Simulation summary

When HfGeO4 in Cmmm is calculated with LAK, the volume of the conventional unit cell is 132.4 Å³ and the number of formula units Z is 2.